r2SCAN+rVV10 gives Sn2Se3 (Pnma) a volume of the conventional unit cell of 558.6 Å³, a number of atoms in the cell of 20 and a volume per atom of 27.93 Å³.

rev-vdW-DF2 predicts that CsInTiCl6 (F-43m) has a conventional cell volume of 1237 Å³ and a number of formula units Z of 4.

r²SCAN gives MnGaGe (P4/nmm) a volume of the conventional unit cell of 97.32 Å³ and a number of formula units Z of 2.

GGA-PBEsol predicts that PtPdAu$_2$ (P2/m) has a unit cell volume (Z = 3) of 189.6 Å³ and a volume per atom of 15.80 Å³.

HSE predicts that B17O21N3 (C2) has a cell volume V of 1469 Å³ and a number of formula units Z of 2.

MEAM (force field) gives MnFe2Ni9 (P4/mmm) a cell volume V (12 atoms) of 135.0 Å³ and a volume per atom of 11.25 Å³.

GGA-PBEsol predicts that Ni$_3$PdGeSi$_3$ (Pm) has a unit cell volume of 102.7 Å³ and a number of formula units Z of 1.

HSEsol predicts that La$_2$ScAg$_3$ (P4/mmm) has a cell volume of 145.7 Å³ and a number of formula units Z of 1.

optB88-vdW predicts that CrFe2ZnN (P4/mmm) has a conventional cell volume of 54.95 Å³, a number of atoms in the cell of 5 and a volume per atom of 10.99 Å³.

GGA-PBEsol predicts that Ba$_3$MoS$_6$ (C2/m) has a volume of the unit cell (Z = 2) of 536.9 Å³.

optPBE-vdW predicts that Ca$_3$Cd$_2$ (P$\bar{3}$m1) has a cell volume V (5 atoms) of 164.8 Å³.

GGA-PBEsol predicts that Ta2NbC2Si (I4mm) has a unit cell volume of 166.0 Å³ and a number of formula units Z of 2.

r²SCAN gives ZrTa$_2$Ge$_3$ (P2$_1$/c) a cell volume V (Z = 12) of 1264 Å³.

r2SCAN+rVV10 gives Hf$_2$CO$_2$ (P$\bar{3}$m1) a volume of the conventional unit cell (80 atoms) of 920.0 Å³.

GGA-PBEsol gives L21 MnFe$_2$Si a cell volume V (16 atoms) of 170.3 Å³.

GGA-PBEsol predicts that half-Heusler MgNiSb has a unit-cell volume of 217.1 Å³, a number of atoms in the cell of 12 and a volume per atom of 18.09 Å³.

r²SCAN predicts that Y$_2$MnNi$_3$Ge$_4$ (P$\bar{4}$m2) has a volume of the conventional unit cell of 162.6 Å³ and a number of atoms in the cell of 10.

vdW-DF-cx gives TaCu2 (Fmmm) a volume of the conventional unit cell (12 atoms) of 163.6 Å³.

PET-MAD-S 1.6 (machine-learned potential) gives baddeleyite-type titanium(IV) oxide (P2$_1$/c) a volume of the unit cell (Z = 4) of 118.0 Å³ and a volume per atom of 9.830 Å³.

r²SCAN predicts that Ca$_7$Au$_3$ (P6$_3$mc) has a unit cell volume of 623.8 Å³ and a number of atoms in the cell of 20.

r2SCAN+U gives FrMoF$_4$ (P4/mbm) a cell volume V of 225.5 Å³, a number of formula units Z of 2 and a volume per atom of 18.79 Å³.

GGA-PBEsol predicts that Na$_3$WO$_3$F$_3$ (R3) has a cell volume V (hexagonal axes) of 401.1 Å³ and a number of formula units Z of 3.

r2SCAN+rVV10 gives Mg2RhAgSb2 (P-42m) a volume of the unit cell (12 atoms) of 246.7 Å³.

HSE gives Sr$_2$CaPbTe$_4$ (P2/m) a cell volume of 285.2 Å³, a number of formula units Z of 1 and a volume per atom of 35.65 Å³.